DFT results

LiInZrBr6 in #163 was studied in r2SCAN+rVV10, where its electric field gradient asymmetry η at the zirconium nucleus equals 0.00, its Zr quadrupolar coupling constant CQ (absolute value) equals 2.02 MHz, its highest pure quadrupole resonance frequency of zirconium equals 0.605 MHz, its Vzz at the Br nucleus equals 13.8 ×10²¹ V/m², its electric field gradient asymmetry η at the bromine nucleus equals 0.41 and its Br quadrupolar coupling constant CQ (absolute value) equals 103 MHz.
Within r²SCAN, CaLaPd5Sb2 in #123 is found to have a small-sphere absorption in water over the 400–700 nm range of 21 μm²/μm³ and a small-sphere absorption in water over the 700–1350 nm range of 5.8 μm²/μm³.
Within RPA@r2SCAN, TiNbCo2Cu2 in #164 is found to have a formation energy from the elements of 0.04 eV per atom.
Within r2SCAN+rVV10, non-crystalline Te0.53As0.28In0.19 (remark: a learned potential made the glass) is found to have a density of 5.485 g cm⁻³, a tensile modulus of 21.883 GPa, a mean coordination of 2.960, a bond length (mean) of 2.756 angstrom and a formation energy E_f of -0.081 eV per atom.
Within r2SCAN+U, calcium-ferrite-type CaCo2O4 is found to have a Fröhlich coupling constant α for electrons of 1.33, an electron-polaron binding energy Eb of 93 meV, an electron effective mass including polaronic renormalisation of 2.8 m₀, a hole Fröhlich coupling constant of 2.00, a binding energy E_pol of a hole polaron of 142 meV and a h⁺ polaron eff. mass of 6.9 m₀.
Within r2SCAN+D3(BJ)-ATM, Sn2OFBr in #67 ([010]–[001] shear strain: +5.4%) is found to have a lowest zone-centre optic mode frequency (negative when imaginary) of 50.90 cm^-1, an average high-frequency dielectric constant of 5.623 and a direction-averaged n(0) of 2.371.
Ba(OH)Br in #62 was studied in r²SCAN, where its Ba root mean square displacement (1D RMSD) at 0 K equals 0.045 angstrom, its O root mean square displacement (1D RMSD) at 0 K equals 0.070 angstrom, its H root mean square displacement (1D RMSD) at 0 K equals 0.169 angstrom and its Br root mean square displacement (1D RMSD) at 0 K equals 0.055 angstrom.
Within r²SCAN, Zr5CuSb3 in #193 is found to have a mean atomic volume of 20.8 Å^3/atom.
Within r²SCAN, SrIn2SnO6 in #148 (at T = 600 K) is found to have a median group velocity of heat-carrying phonons along the direction of highest thermal conductivity of 2.7 km/s and a median relaxation time τ of the heat carriers in the direction of maximum thermal conductivity of 6.7 ps.
Within HSE06, the Pd(3d5/2) photoemission peak of PdAl2 in #225 is found to have a binding energy below the Fermi energy of 335.19 eV.
Within r2SCAN shifted to the HSE06 gap, CsLiZnS2 in #119 is found to have a RI (long-wavelength limit) of 2.07, a high-frequency dielectric constant of 4.29, a 589 nm refractive index of 2.14, an optical birefringence (λ → ∞) of 0.050, a Δn(589 nm) of 0.060 and an Abbe number Vd of 20.
Within r²SCAN, B2 LaCd is found to have an ε2 at 3 eV excluding the intraband (Drude) term of 8.1 and an ε2 at 5 eV excluding the intraband (Drude) term of 4.3.
Ir2S3 in #60 was studied in PBEsol, where its calculated largest spacing between adjacent energy levels near the Fermi level equals 0.784 eV and its calculated E_gap (HOMO-LUMO) equals 0.784 eV.
BeMnAlBO6 in #14 was studied in HSE06, where its mean atomic volume equals 7.8 Å^3/atom.
Within SevenNet-l3i5 (machine-learned potential), Ni9AuSi2 in #123 is found to have an elastic stiffness constant C44 of 82.65 GPa, a ν_VRH of 0.364, a longitudinal wave velocity of the polycrystalline aggregate of 5.426 km/s, a polycrystalline transverse sound velocity of 2.507 km/s and a Debye temperature ΘD from the average sound velocity of 373.6 K.
a hexagonal NbB2(10-11)/tetragonal LaOCl(001) stack was studied in r2SCAN+rVV10 (remark: this method failed a lab check: work of separation), where its W_sep equals 0.63 J m-2.
Within HSE06, the (10-12) surface of Zr2N2Se in P63/mmc (ending in Zr over N, from the bulk band edges) is found to have a surface IP of 4.26 eV.
RbSbBr6 in C2/c was studied in r2SCAN+rVV10, where its Sb quadrupolar coupling constant CQ (absolute value) equals 24.8 MHz and its highest pure quadrupole resonance frequency of antimony equals 7.27 MHz.
Within r2SCAN with HSE06 band edges, fluorine incorporated on the oxygen sublattice (FO) in Ba4PtTi2O10 in #64 (Wyckoff site 8f, x = 0, y = 0.23, z = 0.35, optimal growth conditions for forming this defect) is found to have a ΔHf (EF = E_VBM + Eg/2) of 0.95 eV.
Within AM05, Mn2FeAl in #123 (remark: doubtful: it includes the strain energy of another functional's geometry) is found to have a formation energy from the elements of -0.08 eV per atom.
PbHg2ZnTe4 in P-4m2 was studied in r²SCAN, where its formation energy from the elements equals -0.27 eV per atom.
Within r2SCAN+rVV10, TlLaCl4 in #62 is found to have an average partial charge on thallium by Bader partitioning of 0.76 e, an average partial charge on lanthanum by Bader partitioning of 2.14 e and an average partial charge on chlorine by Bader partitioning of -0.72 e.
Within optB88-vdW, Zr6CSb in #148 (with the lattice vectors of Ti6CSb) is found to have a N(E) within ~0.2 eV of EF of 0.782 states/eV per atom.
Within r²SCAN, Y2Pd3Al5 in #36 is found to have a Drude plasma energy ħΩ_p of 3.57 eV, a r.m.s. Fermi speed of 4.77 ×10⁵ m/s, a product of electrical resistivity ρ and carrier mean free path λ of 19.6 ×10⁻¹⁶ Ω m², a lowest plasma frequency ωp of 1.69 eV, a ħω_p (max) of 5.15 eV and a resistivity × MFP along the best axis of 9.75 ×10⁻¹⁶ Ω m².